Calculated properties

r2SCAN+rVV10 run on C₁₄H₆AgN₇O₃ [Cm] finished: band-gap shift per unit pressure = -55.8 meV/GPa, calculated change in band gap per unit volumetric strain = 0.81 eV, calculated slope of the minimum direct gap vs. ln(V/V0) = 0.83 eV, bulk modulus (K) = 14.5 GPa